Simulation summary

- hexagonal NiPd in P-6m2, no. 187: GGA-PBEsol unit cell volume (2 atoms) 25.51 Å³, volume per atom 12.76 Å³
- monoclinic Ba2NbN3 in C2/c, no. 15: PET-MAD-S 1.6 (machine-learned potential) cell volume (48 atoms) 964.5 Å³
- trigonal IrRhAl in P3m1, no. 156: GGA-PBEsol cell volume 41.12 Å³, number of atoms in the cell 3
- NaAgPo in P4/nmm: PBEsol+D3(BJ)-ATM+SOC unit cell volume (Z = 2) 148.9 Å³
- hexagonal NiMo in P-6m2, no. 187: rev-vdW-DF2 unit cell volume 26.51 Å³, number of formula units Z 1
- VW2Si6 in Fmmm: optB86b-vdW volume of the unit cell 481.2 Å³, number of formula units Z 4
- monoclinic Ni3In2Bi5 in C2/m, no. 12: r²SCAN+rVV10 conventional cell volume 1902 Å³, number of atoms in the cell 80
- monoclinic AuAlSeS in Cm, no. 8: SG4 conventional cell volume 493.7 Å³, number of atoms in the cell 24, volume per atom 20.57 Å³
- SrPtF6 in R-3m: r2SCAN meta-GGA cell volume V (hexagonal axes) 319.2 Å³, number of formula units Z 3
- cubic SiS2 (silicon disulfide) in Pa-3, no. 205: PBE+D3(BJ) conventional cell volume 183.3 Å³, number of atoms in the cell 12
- monoclinic Li5NpO6 in C2/m, no. 12: r²SCAN+rVV10 conventional cell volume 223.9 Å³, number of atoms in the cell 24, volume per atom 9.330 Å³
- monoclinic K3Ta2AsSe11 in Cc, no. 9: PBE0 unit cell volume (68 atoms) 2015 Å³
- tetragonal NaYSn2O6 in P4/mmm, no. 123: r²SCAN+rVV10 unit-cell volume (Z = 1) 127.3 Å³
- rhombohedral NaLuSb2O6 in R3, no. 146: r2SCAN meta-GGA (remark: doubtful: two programs disagree under PBEsol) volume of the unit cell (hexagonal axes) 435.3 Å³, number of atoms in the cell 30
- trigonal Zr3TaW8 in P3m1, no. 156: GGA-PBEsol cell volume V (12 atoms) 214.5 Å³
- orthorhombic SbAl7As8 in Pmm2, no. 25: GFN1-xTB (tight binding) unit cell volume (16 atoms) 359.7 Å³, volume per atom 22.48 Å³
- monoclinic LiSbO2 in C2/c, no. 15: MACE-MPA-0 (machine-learned potential) volume of the unit cell 260.7 Å³, number of formula units Z 4
- LuAlH4F2 in I4/mmm: GGA-PBEsol unit-cell volume 222.0 Å³, number of atoms in the cell 16
- Nb2VMo in C2: SOGGA unit cell volume 125.9 Å³, number of formula units Z 2
- monoclinic WFe2Ni6 in C2/m, no. 12: r2SCAN meta-GGA cell volume V (Z = 2) 203.6 Å³
- CoNi2Cu in P4/mmm: EAM (force field) unit cell volume (4 atoms) 44.76 Å³
- monoclinic CsSnCl3 in P21/c: r²SCAN+rVV10 unit cell volume (Z = 4) 661.6 Å³, volume per atom 33.08 Å³
- TaS2 in Cm: DFT-LDA volume of the conventional unit cell (Z = 2) 109.9 Å³, volume per atom 18.32 Å³
- cubic Ta4C3N in Pm-3m, no. 221: GGA-PBEsol conventional cell volume (Z = 1) 86.56 Å³, volume per atom 10.82 Å³